DFT results

Formula	Space group	Functional	Result
KTlIn₂Br₄	No. 10	r²SCAN+rVV10 shifted to the HSE06 gap	refractive index n (λ → ∞) 2.15; optical dielectric constant 4.64; refractive index n (λ = 589 nm) 2.32; birefringence in the long-wavelength limit 0.006; birefringence at a wavelength of 589 nm 0.013; photon energy at which the direct absorption coefficient reaches 1 μm⁻¹ 2.39 eV
Lu2V2O7	P1	r²SCAN+U shifted to the HSE06 gap	refractive index n (λ → ∞) 2.27; optical dielectric constant 5.16; birefringence in the long-wavelength limit 0.684; birefringence at a wavelength of 589 nm 0.179; photon energy at which the direct absorption coefficient reaches 1 μm⁻¹ 1.81 eV; calculated optical absorption onset relative to E_g 0.11 eV
alpha-cesium perrhenate	-	r²SCAN shifted to the HSE06 gap	refractive index n (λ → ∞) 1.76; optical dielectric constant 3.10; refractive index n (λ = 589 nm) 1.79; birefringence in the long-wavelength limit 0.008; birefringence at a wavelength of 589 nm 0.009; Abbe number V_d 34
Sn₂Cl₃F	No. 12	r²SCAN+rVV10 shifted to the HSE06 gap	refractive index n (λ → ∞) 2.07; optical dielectric constant 4.27; refractive index n (λ = 589 nm) 2.15; birefringence in the long-wavelength limit 0.056; birefringence at a wavelength of 589 nm 0.059; Abbe number V_d 17
Ba₂CrHfO₆	No. 139	r²SCAN+U shifted to the HSE06 gap	refractive index n (λ → ∞) 2.23; optical dielectric constant 4.96; refractive index n (λ = 589 nm) 2.37; birefringence in the long-wavelength limit 0.154; birefringence at a wavelength of 589 nm 0.274; photon energy at which the direct absorption coefficient reaches 1 μm⁻¹ 2.34 eV
K₃Pm₂DySe₆	No. 12	r²SCAN+rVV10 shifted to the HSE06 gap	refractive index n (λ → ∞) 2.29; optical dielectric constant 5.25; refractive index n (λ = 589 nm) 2.44; birefringence in the long-wavelength limit 0.135; birefringence at a wavelength of 589 nm 0.188; Abbe number V_d 10
SrZrSi₂O₇	No. 14	r²SCAN shifted to the HSE06 gap	refractive index n (λ → ∞) 1.71; optical dielectric constant 2.94; refractive index n (λ = 589 nm) 1.73; birefringence in the long-wavelength limit 0.008; birefringence at a wavelength of 589 nm 0.008; Abbe number V_d 56
SrCaSn2Br8	P2/m	r²SCAN+rVV10 shifted to the HSE06 gap	refractive index n (λ → ∞) 2.03; optical dielectric constant 4.14; refractive index n (λ = 589 nm) 2.13; birefringence in the long-wavelength limit 0.052; birefringence at a wavelength of 589 nm 0.057; Abbe number V_d 15
YIrF₆	No. 148	r²SCAN shifted to the HSE06 gap	refractive index n (λ → ∞) 1.57; optical dielectric constant 2.45; refractive index n (λ = 589 nm) 1.58; birefringence in the long-wavelength limit 0.019; birefringence at a wavelength of 589 nm 0.021; Abbe number V_d 63
CsCaIrCl₆	No. 149	r²SCAN+rVV10 shifted to the HSE06 gap	refractive index n (λ → ∞) 1.72; optical dielectric constant 2.96; refractive index n (λ = 589 nm) 1.75; birefringence in the long-wavelength limit 0.001; birefringence at a wavelength of 589 nm 0.003; Abbe number V_d 32
Rb₄Y₃SbS₈	No. 166	r²SCAN+rVV10 shifted to the HSE06 gap	refractive index n (λ → ∞) 2.34; optical dielectric constant 5.47; refractive index n (λ = 589 nm) 2.52; birefringence in the long-wavelength limit 0.165; birefringence at a wavelength of 589 nm 0.239; Abbe number V_d 8.9
Ca₂PuBr₆	No. 148	r²SCAN+rVV10 shifted to the HSE06 gap	refractive index n (λ → ∞) 1.86; optical dielectric constant 3.47; refractive index n (λ = 589 nm) 1.66; birefringence in the long-wavelength limit 0.145; birefringence at a wavelength of 589 nm 0.439; photon energy at which the direct absorption coefficient reaches 1 μm⁻¹ 1.75 eV
CeZr₂F₁₁	No. 72	r²SCAN+U shifted to the HSE06 gap	refractive index n (λ → ∞) 1.49; optical dielectric constant 2.22; refractive index n (λ = 589 nm) 1.50; birefringence in the long-wavelength limit 0.012; birefringence at a wavelength of 589 nm 0.013; Abbe number V_d 82
C₁₆H₁₁ClO₂	No. 2	r²SCAN+rVV10 shifted to the HSE06 gap	refractive index n (λ → ∞) 1.86; optical dielectric constant 3.46; refractive index n (λ = 589 nm) 1.93; birefringence in the long-wavelength limit 0.314; birefringence at a wavelength of 589 nm 0.374; Abbe number V_d 15
V₄O₅(PO₄)₂	No. 1	r²SCAN+U shifted to the HSE06 gap	refractive index n (λ → ∞) 2.16; optical dielectric constant 4.67; refractive index n (λ = 589 nm) 2.29; birefringence in the long-wavelength limit 0.123; birefringence at a wavelength of 589 nm 0.162; photon energy at which the direct absorption coefficient reaches 1 μm⁻¹ 2.73 eV
Bi2FePdO6	P21/c	r²SCAN+U shifted to the HSE06 gap	refractive index n (λ → ∞) 2.88; optical dielectric constant 8.28; refractive index n (λ = 589 nm) 3.36; birefringence in the long-wavelength limit 0.126; birefringence at a wavelength of 589 nm 0.393; photon energy at which the direct absorption coefficient reaches 1 μm⁻¹ 1.82 eV